{"compound": "WTiO4", "space_group": "P2/m, no. 10", "method": "r²SCAN+U", "density [g/cm³]": 7.41, "energy above competing phases [meV/atom]": 13}